Calculated properties

- Ag2HgGeS3Te (Cm): GGA-PBEsol cell volume 386.7 Å³, number of atoms in the cell 16, volume per atom 24.17 Å³